DFT results

Q: What does DFT (r2SCAN) give for β-Sn (I41/amd) (+1% uniaxial strain along [001], other dimensions held)?
A: The lowest zone-center optical phonon frequency (negative if imaginary) is 49.41 cm^-1.

Task: estimate the hybrid DFT (HSE06) result for SrPt$_2$In$_2$ (#139).
Answer: lowest zone-center optical phonon frequency (negative if imaginary) 78.78 cm^-1

Task: estimate the MACE-MPA-0 (machine-learned potential) result for ZrTiOSe (P-6m2).
Answer: lowest zone-center optical phonon frequency (negative if imaginary) 91.38 cm^-1

Q: What does DFT (r2SCAN) give for CaOsRuO6 (P312) (on the lattice of SrOsRuO6) (remark: doubtful)?
A: The lowest zone-center optical phonon frequency (negative if imaginary) is 138.7 cm^-1.

Task: estimate the DFT-PBEsol result for Ga$_6$N$_2$P$_3$As (#156).
Answer: lowest zone-center optical phonon frequency (negative if imaginary) 45.40 cm^-1

Task: estimate the DFT (r2SCAN) result for PbZn$_4$S$_4$Te (#160) (on the lattice of CdZn4S4Te).
Answer: lowest zone-center optical phonon frequency (negative if imaginary) -36.91 cm^-1

Task: estimate the PET-MAD-S 1.6 (machine-learned potential) result for Mg$_3$Cu$_2$ (#164).
Answer: lowest zone-center optical phonon frequency (negative if imaginary) 116.8 cm^-1

Q: What does hybrid DFT (HSE06) give for A15 Cr$_3$Ge (-2% biaxial strain in the (001) plane)?
A: The lowest zone-center optical phonon frequency (negative if imaginary) is 158.5 cm^-1.